DFT results

| Crystal | Space group | System | Functional | Result |
|---|---|---|---|---|
| In1 P1 | I4/m | 1 GPa | SOGGA | density of states within about 0.2 eV of the Fermi energy 0.375 states/eV per atom |
| HfTiNbSn | P4mm | (110) surface, 4.9 Å film | r2SCAN+SOC | density of states within about 0.2 eV of the Fermi energy 1.210 states/eV per atom |
| full-Heusler ZrCo2Ga | Fm-3m | +2% biaxial strain in the (001) plane, other dimensions held | rMS-RPBEl | density of states within about 0.2 eV of the Fermi energy 0.381 states/eV per atom; mean magnitude of the group velocity on the Fermi surface 3.755 10⁵ m/s; spin polarization near the Fermi level 80.87 %; largest atomic spin magnetic moment 0.752 Bohr magnetons; E$_{strain}$ 12.29 meV/atom; mean in-plane normal stress in the tension-positive convention 6.813 GPa |
| TaNiCuSi2 | I-4m2 | - | LAK | density of states within about 0.2 eV of the Fermi energy 0.188 states/eV per atom |
| Fe1 P2 Pt1 | P2$_{1}$/m | - | PBEsol | density of states within about 0.2 eV of the Fermi energy 0.553 states/eV per atom; spin polarization near the Fermi level 6.37 %; largest atomic spin magnetic moment 0.107 Bohr magnetons |
| Hf2 P3 | Cmcm | - | MS-PBEl | density of states within about 0.2 eV of the Fermi energy 0.395 states/eV per atom |
| Al1 Cr5 Si4 | P4/mmm | - | r2SCAN | density of states within about 0.2 eV of the Fermi energy 0.532 states/eV per atom; largest atomic spin magnetic moment 2.437 Bohr magnetons |
| Al1 Ni1 Ti6 | Pm-3 | - | PBEsol | density of states within about 0.2 eV of the Fermi energy 1.364 states/eV per atom |